First-principles data

Formula & Symmetry & Functional & Remark & Magnetic moment per formula unit [μB] \\
\hline
ScGa2Al3 & P4/mmm & r2SCAN meta-GGA & - & 0.00 \\
KCrTi$_{3}$O$_{8}$ & #8 & r2SCAN meta-GGA & - & 0.00 \\
Cu3Al & Pmmn & r²SCAN+rVV10 & - & 0.00 \\
Am$_{2}$O$_{2}$BrCl & #99 & r2SCAN meta-GGA & another spin order may be lower & 12.0 \\
AgAuV$_{2}$S$_{4}$ & #164 & r2SCAN meta-GGA & - & 0.00 \\
Li3NiFe4O8 & P-4m2 & r²SCAN+U & - & 0.00 \\
ZnCrF$_{6}$ & #148 & PBEsol+U & - & 2.0 \\
CsCo2In9 & P6/mmm & r2SCAN meta-GGA & - & 0.00 \\
AgCa$_{2}$YSe$_{4}$ & #139 & r²SCAN+rVV10 & - & 0.00 \\
LiPdH$_{3}$ & #221 & r2SCAN meta-GGA & - & 0.00 \\
rhombohedral Bi$_{2}$Te$_{3}$ & #166 & r²SCAN+U+rVV10 & - & 0.00 \\
Sr$_{4}$ZnFe$_{3}$O$_{12}$ & #229 & r²SCAN+U & - & 11.05 \\
Ti6FeAl2 & P-62m & r2SCAN meta-GGA & - & 0.00 \\
Sc$_{2}$Zr$_{5}$O$_{13}$ & #146 & r2SCAN meta-GGA & - & 0.00 \\
CaAg$_{2}$GeS$_{4}$ & #31 & r2SCAN meta-GGA & - & 0.00 \\
MnFePt$_{6}$ & #123 & DFT (PBEsol) & - & 8.57 \\